Simulation summary

IrNiTi2 (Fmmm) by r2SCAN -> E_hull 48 meV atom⁻¹, cohesive energy 5.95 eV per atom, density of states at the Fermi energy 0.93 per eV per atom, bare electronic specific heat coefficient γ 8.72 mJ/(mol K²), mass per unit volume 10.06 g/cm³, formation energy per atom including spin-orbit coupling -0.662 eV per atom
SnSc6Si2 (Immm) by r2SCAN -> E_hull 51 meV atom⁻¹, cohesive energy 4.74 eV per atom, density of states at the Fermi energy 0.64 per eV per atom, bare electronic specific heat coefficient γ 13.59 mJ/(mol K²), mass per unit volume 3.86 g/cm³, formation energy per atom including spin-orbit coupling -0.654 eV per atom
La6Bi2PTe3 (C2/m) by r2SCAN+rVV10 -> E_hull 18 meV atom⁻¹, cohesive energy 5.15 eV per atom, density of states at the Fermi energy 0.41 per eV per atom, bare electronic specific heat coefficient γ 11.5 mJ/(mol K²), mass per unit volume 6.86 g/cm³, formation energy per atom including spin-orbit coupling -1.677 eV per atom
Al2Ti6O (Fm-3m) by r2SCAN -> min. optical phonon freq. at Γ (imag. as negative) 173.6 cm^-1, directionally averaged linear coefficient of thermal expansion (CTE) at 300 K 7.435 ×10⁻⁶ K⁻¹, Gruneisen gamma at 300 K 1.335, constant-pressure heat capacity at 300 K 195.75 J/(mol K), entropy at 298.15 K 200.07 J/(mol K)
ZnCu11Y (C2/m) by r2SCAN -> E_hull 18 meV atom⁻¹, cohesive energy 3.82 eV per atom, density of states at the Fermi energy 0.32 per eV per atom, bare electronic specific heat coefficient γ 10.0 mJ/(mol K²), mass per unit volume 8.35 g/cm³
In4Ni (Pm-3m) by PBEsol+DMFT -> γ 7.655 mJ/(mol K²)
FeSi5 (I4/mcm), -3% biaxial strain in the (001) plane by PBEsol+DMFT -> γ 5.472 mJ/(mol K²)
MnV3Hf2H2 (C2/m), double counting: fixed, bands: r2scan, kelvin: 600 by r2SCAN+DMFT at 600 K with a fixed double counting -> minimum of the magnetic-ion character at the VBM and at the CBM (DMFT, 0 if gapless or if the gap is set by a wide band) 0.00 %, electronic heat capacity coefficient by DMFT 8.8 mJ/(mol K²)
cadmium oxide (CdO) (P63/mmc) by r2SCAN -> heat capacity C_v at 50 K 11.8 J/(mol K), heat capacity C_v at 100 K 23.6 J/(mol K), heat capacity C_v at 200 K 37.6 J/(mol K), heat capacity C_v at 298 K 43.4 J/(mol K), heat capacity C_v at 600 K 48.0 J/(mol K), heat capacity C_v at 1000 K 49.2 J/(mol K); vs measured: CdO (rock-salt, Fm-3m): heat capacity 43.46 J/(mol K) (298 K)
BAl2N3 (Cmc21) by r2SCAN -> min. optical phonon freq. at Γ (imag. as negative) 281.7 cm^-1, directionally averaged linear coefficient of thermal expansion (CTE) at 300 K 2.655 ×10⁻⁶ K⁻¹, Gruneisen gamma at 300 K 0.800, constant-pressure heat capacity at 300 K 79.56 J/(mol K), entropy at 298.15 K 46.608 J/(mol K)
MgMoN2 (P63/mmc) by r2SCAN, quasi-harmonic to first order, at constant pressure, with the electrons' part, if any -> C_p(300 K) from r2SCAN 68.4 J/(mol K)
GaZn2MgSr (I4mm) by r2SCAN -> E_hull 101 meV atom⁻¹, cohesive energy 2.08 eV per atom, density of states at the Fermi energy 0.44 per eV per atom, bare electronic specific heat coefficient γ 5.20 mJ/(mol K²), mass per unit volume 4.68 g/cm³
Y2TiIr4P3 (P-4m2) by r2SCAN -> E_hull 95 meV atom⁻¹, cohesive energy 6.29 eV per atom, density of states at the Fermi energy 0.59 per eV per atom, bare electronic specific heat coefficient γ 13.9 mJ/(mol K²), mass per unit volume 10.98 g/cm³, formation energy per atom including spin-orbit coupling -1.115 eV per atom
Sc6SnAs2Se3 (C2/m) by r2SCAN -> E_hull 37 meV atom⁻¹, cohesive energy 4.97 eV per atom, density of states at the Fermi energy 0.37 per eV per atom, bare electronic specific heat coefficient γ 10.6 mJ/(mol K²), mass per unit volume 5.02 g/cm³, formation energy per atom including spin-orbit coupling -1.572 eV per atom
CuNiMg2Ge2 (Ibam) by r2SCAN -> E_hull 21 meV atom⁻¹, cohesive energy 3.55 eV per atom, density of states at the Fermi energy 0.44 per eV per atom, bare electronic specific heat coefficient γ 6.18 mJ/(mol K²), mass per unit volume 5.48 g/cm³
ZnCu3Zr4 (P4/mmm) by r2SCAN -> E_hull 53 meV atom⁻¹, cohesive energy 4.64 eV per atom, density of states at the Fermi energy 0.55 per eV per atom, bare electronic specific heat coefficient γ 10.40 mJ/(mol K²), mass per unit volume 7.29 g/cm³